Calculated properties

compound & symmetry & case & theory & ΔE_f [eV per atom] & measured \\
\hline
Cs2PtSn2 & Cmmm & - & r²SCAN+rVV10 & -0.37 & - \\
tantalum molybdenum sulfide (TaMoS4) & P3m1 & - & rev-vdW-DF2 & -1.01 & - \\
Be2CuBS4 & I-4 & - & DFT-PBE & -0.67 & - \\
Sc-Pd-Zn compound ScPdZn & Cmcm & - & DFT-r2SCAN & -0.74 & - \\
TaCu2LaBa2O8 & P4/mmm & - & DFT-r2SCAN & -2.65 & - \\
Lu-Y-Ir compound Lu2YIr & Pnma & - & DFT-r2SCAN & -0.64 & - \\
ordered NaI0.25Br0.75 & Pm-3m & - & DFT-r2SCAN & -1.71 & - \\
TiMoCu2 & Pmmm & - & vdW-DF2 & 0.10 & - \\
Ir-Cu-Al compound IrCuAl2 & P4/mmm & - & PET-OMat-S (machine-learned potential) & -0.57 & - \\
Ca2La2O2S3 & R-3m & - & r²SCAN+rVV10 & -3.05 & - \\
Sc6IrTe2 & P-62m & - & DFT-PBEsol & -0.87 & - \\
Ti-Ga compound Ti4Ga & I4/m & - & DFT-PBE & -0.22 & - \\
sodium bismuth oxide (NaBiO2) & Cc & - & rev-vdW-DF2 & -1.44 & - \\
silver tantalum telluride (Ag3TaTe4) & P-43m & - & DFT-HSE06 & -0.34 & - \\
zinc hydroxide (Zn(OH)2) & Cmc2_1 & spin polarisation off & r²SCAN+rVV10 & -1.28 & Zn(OH)2 (orthorhombic, P212121): formation enthalpy -644 kJ/mol \\
BaRh2Zn & R-3m & - & DFT-r2SCAN & -0.32 & - \\
ordered Ba0.5Sr1.5NbMoO6 & P4/n & - & DFT-r2SCAN & -2.92 & - \\
silver manganese vanadium oxide (Ag3MnV2O8) & P-1 & - & r²SCAN+U & -1.64 & - \\
niobium molybdenum nitride (Nb3MoN4) & P-6m2 & - & AM05 & -0.98 & - \\
yttrium thorium selenide (YTh2Se4) & C2/m & - & r²SCAN+rVV10 & -1.93 & - \\
MgMo2CH4 & P-3m1 & - & DFT-r2SCAN & 0.09 & - \\
rock-salt thorium monoselenide & - & - & DFT-r2SCAN & -1.72 & - \\
MnPtGe2O6 & Cmmm & - & DFT-r2SCAN & -1.51 & - \\
KVO3·H2O & Pna2_1 & - & DFT-r2SCAN & -1.97 & - \\